Q: What does DFT (r2SCAN) give for triclinic cupric tungstate in P-1?
A: The elastic constant C33 is 196 GPa, the elastic constant C44 is 78.2 GPa and the elastic constant C66 is 74.6 GPa.